First-principles data

D03 trimanganese silicide was studied in DFT (LDA) (remark: in its own antiferromagnetic order), where its magnetic moment equals 0.00 Bohr magnetons per atom. Within r²SCAN+rVV10, C$_{12}$H$_{16}$Cu$_3$N$_{16}$O$_2$ in C2/m is found to have a magnetic moment of 0.00 Bohr magnetons per atom. VRhIrZn in Pmm2 was studied in DFT (r2SCAN), where its magnetic moment equals 0.24 Bohr magnetons per atom. LiPbUCl$_6$ in P$\bar{3}$1c was studied in r²SCAN+U, where its magnetic moment equals 0.33 Bohr magnetons per atom. Within r²SCAN+U, CoGe(BO3)2 in R-3 is found to have a magnetic moment of 0.30 Bohr magnetons per atom. KNa$_2$PuO$_5$ in Immm was studied in DFT (r2SCAN), where its magnetic moment equals 0.00 Bohr magnetons per atom. Within DFT (r2SCAN), CrNi$_2$Ir in P3$_1$21 is found to have a magnetic moment of 0.64 Bohr magnetons per atom. Mg$_2$IrAl in F$\bar{4}$3m was studied in DFT (r2SCAN), where its magnetic moment equals 0.00 Bohr magnetons per atom.